First-principles data

Task: estimate the r2SCAN+U result for Mg11Ni24SnO36 (Cmmm).
Answer: shear modulus of elasticity 109 GPa and elastic modulus 275 GPa

Q: What does r²SCAN give for Mn2ZnN (Cmcm)?
A: The shear modulus of elasticity is 86 GPa and the elastic modulus is 202 GPa.